Computed values

Within PET-MAD-S 1.6 (machine-learned potential), hexagonal YRh3B2 [P6/mmm] is found to have a volume of the conventional unit cell (Z = 1) of 78.19 Å³.

Sr2CdO3 [P-3m1] was studied in PBEsol, where its volume of the conventional unit cell equals 92.52 Å³ and its number of formula units Z equals 1.

Within PBEsol, monoclinic ZrW2TaSi4 [C2/m] is found to have a volume of the conventional unit cell of 248.6 Å³, a number of atoms in the cell of 16 and a volume per atom of 15.54 Å³.

tetragonal AgCu2Zn3 [P4/mmm] was studied in r²SCAN, where its volume of the conventional unit cell (Z = 1) equals 80.87 Å³ and its volume per atom equals 13.48 Å³.

Within MACE-MPA-0 (machine-learned potential), B11 TiAg [P4/nmm] is found to have a volume of the conventional unit cell (Z = 2) of 70.38 Å³ and a volume per atom of 17.60 Å³.

Within r²SCAN, orthorhombic Nb5V5Ge6 [Amm2] is found to have a volume of the conventional unit cell of 488.3 Å³ and a number of atoms in the cell of 32.

Within CHGNet 0.3.0 (machine-learned potential), monoclinic Pb2CuWO6 [C2/m] is found to have a volume of the conventional unit cell (Z = 2) of 269.2 Å³ and a volume per atom of 13.46 Å³.

Within PET-OMat-S (machine-learned potential), tetragonal Co3Si [I4/mmm] is found to have a volume of the conventional unit cell of 84.68 Å³ and a number of formula units Z of 2.